{"compound": "La2Au6Ge3", "space_group": "P-62m", "method": "DFT (r2SCAN)", "distance to the convex hull [meV/atom]": 18, "E_coh [eV per atom]": 4.22, "DOS at EF [per eV per atom]": 0.43, "band value of the electronic specific heat coefficient [mJ/(mol K²)]": 11.0, "density [g/cm³]": 11.8, "SOC-corrected formation energy [eV per atom]": -0.592}
{"compound": "HfTi₄Fe₅", "space_group": "P4/mmm", "method": "DFT (r2SCAN)", "distance to the convex hull [meV/atom]": 37, "E_coh [eV per atom]": 5.03, "DOS at EF [per eV per atom]": 0.18, "band value of the electronic specific heat coefficient [mJ/(mol K²)]": 4.4, "density [g/cm³]": 8.17, "SOC-corrected formation energy [eV per atom]": -0.188}
{"compound": "La₂Pd₃Al₅", "space_group": "Ibam", "method": "DFT (r2SCAN)", "distance to the convex hull [meV/atom]": 21, "E_coh [eV per atom]": 4.63, "DOS at EF [per eV per atom]": 0.50, "band value of the electronic specific heat coefficient [mJ/(mol K²)]": 11.8, "density [g/cm³]": 6.12}
{"compound": "Hf₂W₃Si₄", "space_group": "P2₁/c", "method": "DFT (r2SCAN)", "distance to the convex hull [meV/atom]": 37, "E_coh [eV per atom]": 6.65, "DOS at EF [per eV per atom]": 0.51, "band value of the electronic specific heat coefficient [mJ/(mol K²)]": 10.80, "density [g/cm³]": 12.25, "SOC-corrected formation energy [eV per atom]": -0.489}
{"compound": "Ba₃Pd₂PaO₉", "space_group": "P3̄m1", "method": "DFT (r2SCAN)", "distance to the convex hull [meV/atom]": 46, "E_coh [eV per atom]": 5.47, "DOS at EF [per eV per atom]": 0.15, "band value of the electronic specific heat coefficient [mJ/(mol K²)]": 5.2, "density [g/cm³]": 7.62, "SOC-corrected formation energy [eV per atom]": -2.401}
{"compound": "RuIr₅Ga₆", "space_group": "Immm", "method": "DFT (r2SCAN)", "distance to the convex hull [meV/atom]": 0.0, "E_coh [eV per atom]": 5.38, "DOS at EF [per eV per atom]": 0.15, "band value of the electronic specific heat coefficient [mJ/(mol K²)]": 4.2, "density [g/cm³]": 14.92, "SOC-corrected formation energy [eV per atom]": -0.443}
{"compound": "RuPtPdNi₅", "space_group": "P4/mmm", "method": "PBEsol+DMFT", "linear specific heat coefficient γ [mJ/(mol K²)]": 39.560}
{"compound": "YHfSi", "space_group": "P4/nmm", "method": "DFT (r2SCAN)", "distance to the convex hull [meV/atom]": 67, "E_coh [eV per atom]": 5.73, "DOS at EF [per eV per atom]": 0.59, "band value of the electronic specific heat coefficient [mJ/(mol K²)]": 4.17, "density [g/cm³]": 7.29, "SOC-corrected formation energy [eV per atom]": -0.676}
{"compound": "Pd₄Te₃Se₂", "space_group": "C2/m", "method": "DFT (r2SCAN)", "distance to the convex hull [meV/atom]": 75, "E_coh [eV per atom]": 3.43, "DOS at EF [per eV per atom]": 0.42, "band value of the electronic specific heat coefficient [mJ/(mol K²)]": 8.91, "density [g/cm³]": 8.28, "SOC-corrected formation energy [eV per atom]": -0.287}
{"compound": "Ti₂V₄Ge₃C₃", "space_group": "C2/c", "method": "DFT (r2SCAN)", "distance to the convex hull [meV/atom]": 3, "E_coh [eV per atom]": 5.87, "DOS at EF [per eV per atom]": 0.56, "band value of the electronic specific heat coefficient [mJ/(mol K²)]": 16.0, "density [g/cm³]": 6.28}
{"compound": "a-Ge–As–Te (18 at.% Ge, 30 at.% As and 52 at.% Te)", "method": "r²SCAN+rVV10", "remark": "a learned potential made the glass", "phonon contribution to the entropy at room temperature [k_B per atom]": 5.41, "energy of zero-point motion [meV/atom]": 22.3}
{"compound": "Rb₂Pd₃S₄", "space_group": "Fmmm", "method": "DFT (r2SCAN)", "CV at 50 K [J/(mol K)]": 80.1, "CV at 100 K [J/(mol K)]": 137.7, "CV at 200 K [J/(mol K)]": 191.7, "CV at 298 K [J/(mol K)]": 207.9, "CV at 600 K [J/(mol K)]": 220.5, "CV at 1000 K [J/(mol K)]": 223.2}
{"compound": "Hf₃CoAl₃Si₂", "space_group": "P6̄2m", "method": "DFT (r2SCAN)", "distance to the convex hull [meV/atom]": 42, "E_coh [eV per atom]": 5.51, "DOS at EF [per eV per atom]": 0.43, "band value of the electronic specific heat coefficient [mJ/(mol K²)]": 9.18, "density [g/cm³]": 8.45, "SOC-corrected formation energy [eV per atom]": -0.632}
{"compound": "BaFePtP₂", "space_group": "F222", "system": "under uniaxial strain of -3% in the [110] direction", "method": "PBEsol+DMFT", "linear specific heat coefficient γ [mJ/(mol K²)]": 12.180}
{"compound": "In8Se", "space_group": "I4/mmm", "method": "DFT (r2SCAN)", "E_coh [eV per atom]": 2.47, "DOS at EF [per eV per atom]": 0.45, "band value of the electronic specific heat coefficient [mJ/(mol K²)]": 9.45, "density [g/cm³]": 6.95}
{"compound": "Ti₂MoCo₆Ni₃", "space_group": "R3m", "method": "DFT (r2SCAN)", "distance to the convex hull [meV/atom]": 73, "E_coh [eV per atom]": 4.93, "DOS at EF [per eV per atom]": 0.50, "band value of the electronic specific heat coefficient [mJ/(mol K²)]": 14.2, "density [g/cm³]": 8.77}
{"compound": "BaBiTeO₆", "space_group": "P312", "method": "DFT (r2SCAN)", "distance to the convex hull [meV/atom]": 61, "E_coh [eV per atom]": 4.24, "DOS at EF [per eV per atom]": 0.20, "band value of the electronic specific heat coefficient [mJ/(mol K²)]": 4.32, "density [g/cm³]": 6.13, "SOC-corrected formation energy [eV per atom]": -1.549}
{"compound": "YTi₂Al₆", "space_group": "P6/mmm", "method": "PBEsol+DMFT", "linear specific heat coefficient γ [mJ/(mol K²)]": 13.347}
{"compound": "Ag2Pt3O8", "space_group": "C2/m", "method": "DFT (r2SCAN)", "vibrational entropy S_vib at T = 50 K [J/(mol K)]": 34, "vibrational entropy S_vib at T = 100 K [J/(mol K)]": 91, "vibrational entropy S_vib at T = 200 K [J/(mol K)]": 195, "vibrational entropy S_vib at T = 298 K [J/(mol K)]": 285, "vibrational entropy S_vib at T = 600 K [J/(mol K)]": 480, "vibrational entropy S_vib at T = 1000 K [J/(mol K)]": 638}
{"compound": "La₂MgPtO₆", "space_group": "R3̄", "method": "DFT (r2SCAN)", "vibrational entropy S_vib at T = 50 K [J/(mol K)]": 19, "vibrational entropy S_vib at T = 100 K [J/(mol K)]": 64, "vibrational entropy S_vib at T = 200 K [J/(mol K)]": 151, "vibrational entropy S_vib at T = 298 K [J/(mol K)]": 223, "vibrational entropy S_vib at T = 600 K [J/(mol K)]": 376, "vibrational entropy S_vib at T = 1000 K [J/(mol K)]": 498}
{"compound": "Sc₃AuC", "space_group": "P6̄", "method": "DFT (r2SCAN)", "distance to the convex hull [meV/atom]": 79, "E_coh [eV per atom]": 5.31, "DOS at EF [per eV per atom]": 0.90, "band value of the electronic specific heat coefficient [mJ/(mol K²)]": 10.65, "density [g/cm³]": 6.56, "SOC-corrected formation energy [eV per atom]": -0.710}
{"compound": "Ba5IrAg2", "space_group": "C2/c", "method": "DFT (r2SCAN)", "distance to the convex hull [meV/atom]": 47, "E_coh [eV per atom]": 3.08, "DOS at EF [per eV per atom]": 0.56, "band value of the electronic specific heat coefficient [mJ/(mol K²)]": 10.56, "density [g/cm³]": 5.49, "SOC-corrected formation energy [eV per atom]": -0.184}
{"compound": "HfZr2FeCu2Al3", "space_group": "Amm2", "method": "DFT (r2SCAN)", "distance to the convex hull [meV/atom]": 64, "E_coh [eV per atom]": 4.95, "DOS at EF [per eV per atom]": 0.74, "band value of the electronic specific heat coefficient [mJ/(mol K²)]": 15.66, "density [g/cm³]": 7.07, "SOC-corrected formation energy [eV per atom]": -0.401}
{"compound": "Gd₅Rh₃", "space_group": "P6₃/mcm", "method": "DFT (r2SCAN)", "distance to the convex hull [meV/atom]": 20, "E_coh [eV per atom]": 5.19, "DOS at EF [per eV per atom]": 0.59, "band value of the electronic specific heat coefficient [mJ/(mol K²)]": 11.20, "density [g/cm³]": 9.54}